Simulation summary

Formula; Space group; Case; Method; r2SCAN e-ph coupling parameter λ (incl. SOC correction, if any)
Sc6O5; C2/m; spin-orbit: if heavy; linear response in r²SCAN; 0.75
CsCl-type RhMg; Pm-3m; -; linear response in r²SCAN; 0.19